r2SCAN+rVV10 run on CoHf6S2 (space group P-62m) finished: density of states N(E) averaged over approximately EF ± 0.2 eV = 0.479 states/eV per atom
r2SCAN meta-GGA run on AuAg3Se2 (space group I4_132) finished: pressure coefficient of the highest-frequency mode = 0.0 cm-1/GPa, Grüneisen parameter γi of the highest-wavenumber mode = 0.01, minimum mode Grüneisen parameter for frequencies at or above 50 cm-1 = -0.04, elastic bulk modulus = 57 GPa